First-principles data

BLYP gives rhombohedral PtTe (space group R-3m, no. 166) a conventional cell volume (hexagonal axes, Z = 6) of 323.0 Å³.
r²SCAN predicts that tetragonal GaIn2Hf3 (space group I4mm, no. 107) has a volume of the unit cell of 1750 Å³ and a number of formula units Z of 14.
rigid-ion Morse (force field) predicts that ZnSi2O5 (space group Cmcm) (remark: doubtful: it relaxed to a cell whose proportions differ from the given one's by over 8%) has a cell volume of 319.3 Å³ and a number of formula units Z of 4.
SevenNet-l3i5 (machine-learned potential) predicts that post-perovskite RhCaO3 has a cell volume of 231.0 Å³, a number of atoms in the cell of 20 and a volume per atom of 11.55 Å³.
GGA-PBEsol predicts that tetragonal Sc2Ba2O5 (space group P4/mmm, no. 123) has a unit cell volume of 138.0 Å³ and a number of atoms in the cell of 9.
r2SCAN+rVV10 predicts that BiMoSbSe5 (space group P3) has a cell volume (Z = 4) of 833.3 Å³.
PBE+D3(BJ) predicts that cinnabar-type HgO has a volume of the conventional unit cell of 102.7 Å³ and a number of atoms in the cell of 6.
r²SCAN gives tetragonal Ir4MnNd2As3 (space group P-4m2, no. 115) a volume of the conventional unit cell (10 atoms) of 181.4 Å³.
r²SCAN gives monoclinic ordered Sc0.5In0.5WN3 (space group Pm, no. 6) a unit cell volume of 141.5 Å³, a number of atoms in the cell of 10 and a volume per atom of 14.15 Å³.
r2SCAN+rVV10 predicts that monoclinic CrY2Tl3Se6 (space group C2/m, no. 12) has a volume of the unit cell (Z = 2) of 641.5 Å³ and a volume per atom of 26.73 Å³.
r2SCAN+U gives rhombohedral CoCuLa2O6 (space group R-3, no. 148) a cell volume (hexagonal axes) of 349.5 Å³, a number of atoms in the cell of 30 and a volume per atom of 11.65 Å³.
MACE-MPA-0 (machine-learned potential) predicts that rhombohedral ordered Cd0.4Hg0.4Zn0.2Te (space group R3m, no. 160) has a volume of the conventional unit cell (hexagonal axes) of 1065 Å³ and a number of atoms in the cell of 30.